Calculated properties

Zr6AgAuZn4 [I4/mmm] was studied in SevenNet-l3i5 (machine-learned potential) (remark: doubtful: it relaxed to a cell whose proportions differ from the given one's by over 8%), where its v_t (polycrystal) equals 1.755 km/s and its θ_D from the mean sound velocity equals 220.2 K.
Within hybrid DFT (HSE06), the point defect B_i in lead tetraborate [Pmn21, #31] (remark: further charges may be stable) is found to have a (3+/2+) triple donor level above the valence band of 3.59 eV, a (3+/2+) triple donor level below the conduction band of 2.04 eV, a (2+/+) double donor level above the valence band of 4.14 eV and a (2+/+) double donor level below the conduction band of 1.49 eV.